Simulation summary

BeZnS2 [P-4m2] (-1.5% biaxial strain in the (001) plane) was studied in r2SCAN, where its atomic volume equals 16.6 Å^3/atom.